DFT results

According to r2SCAN, the Ca-Ag-In compound CaAgIn3 (I4mm, No. 107) has a shortest Ag–In distance of 2.68 angstrom and a shortest Ca–Ag distance of 3.35 angstrom.

At the r²SCAN+U level, Ba2FeTaO6 (Fm-3m) shows a shortest Ta–O distance of 2.00 angstrom, a shortest Fe–O distance of 2.06 angstrom and a shortest Ba–O distance of 2.87 angstrom.

At the r²SCAN+U+rVV10 level, NaPbCu2Cl6 (sodium lead copper chloride) (P1, No. 1) shows a shortest Cu–Cl distance of 2.31 angstrom, a shortest Na–Cl distance of 2.77 angstrom and a shortest Pb–Cl distance of 2.89 angstrom.

At the r2SCAN level, Zr2Zn16Al (R3m) shows a shortest Zn–Zn distance of 2.46 angstrom, a shortest Zn–Al distance of 2.58 angstrom, a shortest Zr–Zn distance of 2.97 angstrom and a shortest Zr–Al distance of 3.00 angstrom.

According to r2SCAN, the Ba-Mg-In-Sn compound Ba2Mg4InSn3 (P-4m2, No. 115) has a shortest Mg–Sn distance of 2.84 angstrom, a shortest Mg–In distance of 2.95 angstrom and a shortest Ba–Sn distance of 3.72 angstrom.

According to r2SCAN, Ce2NiB10 (cerium nickel boride) (Pbam, No. 55) has a shortest B–B distance of 1.66 angstrom, a shortest Ni–B distance of 2.09 angstrom and a shortest Ce–B distance of 2.87 angstrom.

At the r2SCAN level, Ba5Sr (Cmmm) shows a shortest Ba–Ba distance of 4.30 angstrom and a shortest Ba–Sr distance of 4.37 angstrom.

At the r²SCAN+rVV10 level, Cs2(N3)I (P4/mbm) shows a shortest N–N distance of 1.18 angstrom, a shortest Cs–N distance of 3.24 angstrom and a shortest Cs–I distance of 3.90 angstrom.

At the r²SCAN+U+rVV10 level, Rb2MnSnI6 (rubidium manganese tin iodide) (R-3, No. 148) shows a shortest Mn–I distance of 2.91 angstrom, a shortest Sn–I distance of 3.13 angstrom and a shortest Rb–I distance of 3.63 angstrom.

At the r²SCAN+U level, Li2NpMo2O10 (lithium neptunium molybdenum oxide) (P-1, No. 2) shows a shortest Mo–O distance of 1.75 angstrom, a shortest Np–O distance of 1.78 angstrom and a shortest Li–O distance of 2.00 angstrom.

According to r2SCAN, Hf2 N2 Se1 (Immm, No. 71) has a shortest Hf–N distance of 2.13 angstrom and a shortest Hf–Se distance of 2.77 angstrom.

At the r2SCAN level, BaSr7Ti8O24 (barium strontium titanium oxide) (Pm-3m, No. 221) shows a shortest Ti–O distance of 1.95 angstrom, a shortest Sr–O distance of 2.73 angstrom and a shortest Ba–O distance of 2.81 angstrom.

According to r2SCAN, ScGaO3 (R-3) has a shortest Ga–O distance of 1.95 angstrom and a shortest Sc–O distance of 2.04 angstrom.

At the r²SCAN+rVV10 level, Ag8SiTe6 (Pmn21) shows a shortest Si–Te distance of 2.49 angstrom and a shortest Ag–Te distance of 2.71 angstrom.

At the r2SCAN level, CaHoCuSe3 (calcium holmium copper selenide) (Cmcm, No. 63) shows a shortest Cu–Se distance of 2.43 angstrom, a shortest Ho–Se distance of 2.83 angstrom and a shortest Ca–Se distance of 2.99 angstrom.

At the r2SCAN level, YbZr2H7 (ytterbium zirconium hydride) (I4mm, No. 107) shows a shortest Zr–H distance of 2.00 angstrom, a shortest H–H distance of 2.09 angstrom and a shortest Yb–H distance of 2.26 angstrom.